Calculated properties

Crystal; Symmetry; Functional; Energy above the convex hull [meV/atom]; Cohesive energy Ec [eV atom⁻¹]; Electronic DOS g(EF) [per eV per atom]; Band-structure Sommerfeld coefficient γ_band [mJ/(mol K²)]; Crystallographic density Dx [g/cc]; Formation energy per atom including spin-orbit coupling [eV atom⁻¹]
Ba2BiZrO6; P-1; r2SCAN; 56; 5.65; 0.25; 5.9; 7.08; -2.690